Simulation summary

PET-OMAD-S+D3(BJ) (machine-learned potential) run on LaH₂I (R3̄m) (remark: without LO-TO splitting) finished: highest phonon wavenumber at q = 0 (without LO–TO splitting) = 1001 1/cm
r²SCAN run on MnIr₆Al₅ (Cmmm) finished: calculated band gap = 0.0 eV
evGW0@r2SCAN run on HBr phase III, at 0.5 GPa finished: calculated band gap = 8.2 eV
r2SCAN+rVV10 run on Rb₂AgCl₃ (Pnma) finished: root-mean-square displacement of Rb along one axis at 0 K = 0.055 angstrom, root-mean-square displacement of Ag along one axis at 0 K = 0.056 angstrom, root-mean-square displacement of Cl along one axis at 0 K = 0.066 angstrom
r²SCAN run on LaTa₃O₉ (C2/m) finished: single-crystal elastic constant C44 = 58.8 GPa, single-crystal elastic constant C55 = 58.0 GPa, single-crystal elastic constant C66 = 170 GPa, single-crystal elastic constant C15 = 0.9 GPa, single-crystal elastic constant C25 = -0.7 GPa, single-crystal elastic constant C35 = 1.4 GPa
HSE run on NaHCl₂ (R3̄m) finished: calculated smallest valence-to-conduction band separation at the same k-point = 6.81 eV, calculated band-gap energy (incl. SOC) = 6.79 eV
r²SCAN run on AuGaS2 (Cc) finished: F_vib(50 K) = 36 meV per atom, F_vib(100 K) = 31 meV per atom, F_vib(200 K) = 10 meV per atom, F_vib(298 K) = -20 meV per atom, F_vib(600 K) = -155 meV per atom, F_vib(1000 K) = -393 meV per atom
r2SCAN + SOC run on HoBi₂O₄Cl (P4/mmm) finished: a-axis Seebeck coefficient αa (undoped, T = 900 K) = -653 uV/K, undoped c-axis Seebeck coefficient at 900 K = -515 uV/K